Task: estimate the r2SCANh result for monoclinic HgMoO4 (C2/c).
Answer: conventional cell volume (24 atoms) 328.6 Å³ and volume per atom 13.69 Å³

Task: estimate the r2SCAN result for CrMnFe2N (P4/mmm).
Answer: cell volume V (Z = 1) 57.50 Å³ and volume per atom 11.50 Å³

Task: estimate the r2SCAN+U result for triclinic MgAl7Mo8O24 (P1).
Answer: unit cell volume (Z = 1) 481.6 Å³

Q: What does r2SCAN+rVV10 give for Tl2La2SnTe5 (Cm)?
A: The conventional cell volume is 722.8 Å³ and the number of atoms in the cell is 20.

Q: What does r2SCAN give for Ti4WC4N (C2/m)?
A: The unit cell volume is 200.0 Å³ and the number of formula units Z is 2.

Task: estimate the PET-OMat-S (machine-learned potential) result for orthorhombic TaWMo (Fmm2).
Answer: cell volume V 199.6 Å³, number of atoms in the cell 12 and volume per atom 16.64 Å³

Task: estimate the PET-OMAD-S (machine-learned potential) result for ZrMoN2 (P-3m1).
Answer: conventional cell volume 43.34 Å³, number of formula units Z 1 and volume per atom 10.83 Å³

Task: estimate the rVV10 result for monoclinic Pb2Ge2Se2TeS (Pm).
Answer: volume of the unit cell 229.2 Å³ and number of atoms in the cell 8

Task: estimate the MACE-MPA-0+D3(BJ) (machine-learned potential) result for monoclinic HfSSe (P2/m).
Answer: unit-cell volume (6 atoms) 135.9 Å³ and volume per atom 22.65 Å³

Task: estimate the AM05 result for tetragonal Ca2SbBr (P4/mmm).
Answer: unit cell volume 120.9 Å³ and number of formula units Z 1

Q: What does r2SCAN+D4 give for hexagonal YNiAl (P-62m)?
A: The volume of the unit cell (9 atoms) is 161.1 Å³.

Q: What does PET-MAD-S 1.6+D3(BJ) (machine-learned potential) give for orthorhombic Zr3N4 (Pnma)?
A: The unit cell volume is 345.0 Å³ and the number of formula units Z is 4.